Computed values

r2SCAN+U run on Sr3CoMn2O9 (C2/m) finished: conventional cell volume (30 atoms) = 340.5 Å³
PET-OMat-S (machine-learned potential) run on HfFeGa5 (P4/mmm) finished: volume of the unit cell (7 atoms) = 113.5 Å³
DFT-r2SCAN run on NiPdPtGe (Fmmm) finished: unit cell volume (Z = 8) = 439.4 Å³
r2SCAN+rVV10 run on HfSSe (C2/m) finished: volume of the unit cell (Z = 4) = 286.8 Å³
DFT-r2SCAN run on Ta6AgAu (Pm-3) finished: unit cell volume = 141.6 Å³, number of atoms in the cell = 8
DFT-r2SCAN run on LaCu3O6 (P4/mmm) finished: unit-cell volume (10 atoms) = 112.5 Å³
r2SCAN+rVV10 run on CsYPtTe3 (P21/m) finished: conventional cell volume = 414.0 Å³, number of atoms in the cell = 12
DFT-r2SCAN run on BaSrAg2BiSb (Imm2) finished: cell volume V (24 atoms) = 746.5 Å³